Simulation summary

* TiSiSb2O (space group Cm): PBEsol unit cell volume 208.4 Å³, number of atoms in the cell 10, volume per atom 20.84 Å³
* trigonal ordered AlAs0.5Sb0.5 (space group P3m1): PBE+D3 unit cell volume (4 atoms) 105.7 Å³
* cubic Y4O (space group Pm-3m): r²SCAN unit cell volume (Z = 1) 122.3 Å³
* Ga3Al2BP6 (space group P3m1): HISS unit cell volume 224.4 Å³, number of atoms in the cell 12, volume per atom 18.70 Å³
* CsSnI2Br perovskite (space group P4/mmm): PET-MAD-S 1.6 (machine-learned potential) unit cell volume 225.5 Å³, number of atoms in the cell 5
* rhombohedral K2TiTeO6 (space group R3): PBE unit cell volume (hexagonal axes) 460.2 Å³, number of formula units Z 3
* elpasolite Cs2NaInF6: r²SCAN unit cell volume (40 atoms) 702.0 Å³
* tetragonal MgIn2SnN4 (space group I-4): r²SCAN+rVV10 unit cell volume 233.9 Å³, number of atoms in the cell 16
* Cs2Ca2PAs (space group P4mm): PET-MAD-S 1.6 (machine-learned potential) unit cell volume 215.4 Å³, number of formula units Z 1
* tetragonal CrO2 (space group P4_2nm): CHGNet 0.3.0 (machine-learned potential) (remark: not the ground state) unit cell volume 60.36 Å³, number of atoms in the cell 6
* tetragonal Zr4VNi4P4 (space group I4/m): r²SCAN unit cell volume (Z = 2) 368.4 Å³
* Mg4Ag4Bi3Sb (space group I4mm): rMS-RPBEl unit cell volume 563.6 Å³, number of formula units Z 2
* damiaoite (PtIn2): LDA unit cell volume (Z = 4) 254.6 Å³
* tetragonal ScPd2Sb (space group I4/mmm): r²SCAN unit cell volume 141.6 Å³, number of atoms in the cell 8, volume per atom 17.70 Å³
* monoclinic Y2Sc3N5 (space group C2/m): PET-MAD-S 1.6 (machine-learned potential) unit cell volume (Z = 2) 254.2 Å³
* rhombohedral Ni3Co3S8 (space group R-3m): r²SCAN unit cell volume (hexagonal axes, 42 atoms) 607.3 Å³, volume per atom 14.46 Å³
* hexagonal La3Pt2CuIn3 (space group P-62m): r²SCAN unit cell volume (9 atoms) 214.1 Å³
* trigonal LaZrBiO6 (space group P312): SevenNet-l3i5 (machine-learned potential) unit cell volume 141.1 Å³, number of atoms in the cell 9
* tetragonal Cs2NaAsBr2Cl4 (space group I4/mmm): PBEsol unit cell volume (Z = 2) 603.2 Å³, volume per atom 30.16 Å³
* orthorhombic CaYAg3 (space group Cmcm): r²SCAN unit cell volume 478.2 Å³, number of formula units Z 4, volume per atom 23.91 Å³
* InGa3AlN5 (space group Imm2): r²SCAN unit cell volume (20 atoms) 238.7 Å³
* tetragonal ZrNbSn (space group I4/mmm): r²SCAN unit cell volume (Z = 4) 255.0 Å³
* monoclinic In7Ga8Al16SbO48 (space group P2): HSE06 unit cell volume (80 atoms) 934.4 Å³
* tetragonal YCr4Si2 (space group P4_2/mnm): PBE unit cell volume (Z = 2) 200.6 Å³
* orthorhombic Ta3NbW2Ru2 (space group Pmm2): HSE12s unit cell volume 129.0 Å³, number of formula units Z 1, volume per atom 16.13 Å³
* tetragonal NbPt2Al (space group P4/mmm): LDA unit cell volume 59.02 Å³, number of atoms in the cell 4
* Be2Zn3CdTe6 (space group P1): r²SCAN unit cell volume (12 atoms) 328.7 Å³
* svyatoslavite (CaAl2Si2O8): r²SCAN unit cell volume (26 atoms) 342.7 Å³, volume per atom 13.18 Å³
* cubic W6IrAl (space group Pm-3): AM05 unit cell volume 120.5 Å³, number of atoms in the cell 8
* monoclinic Mg11PdW12O48 (space group P2): r²SCANh unit cell volume (72 atoms) 787.0 Å³, volume per atom 10.93 Å³
* tetragonal Bi2O2S (space group I4/mmm): MACE-MPA-0 (machine-learned potential) unit cell volume 178.9 Å³, number of atoms in the cell 10
* trigonal GeSi2 (space group P-3m1): PBEsol unit cell volume (Z = 2) 125.0 Å³